First-principles data

formula	space group	functional	result
Y2ScIn	P4/mmm	DFT (r2SCAN)	main component Vzz of the EFG tensor at Y 0.83 ×10²¹ V/m²; η of the EFG at Y 0.96; main component Vzz of the EFG tensor at Sc -1.61 ×10²¹ V/m²; η of the EFG at Sc 0.00; magnitude of CQ(Sc) 8.57 MHz; highest-frequency Sc NQR line 1.84 MHz
C9H16O5S	P2_1, #4	r2SCAN+rVV10	main component Vzz of the EFG tensor at S -24.5 ×10²¹ V/m²; η of the EFG at S 0.64; magnitude of CQ(S) 41.2 MHz; highest-frequency S NQR line 21.9 MHz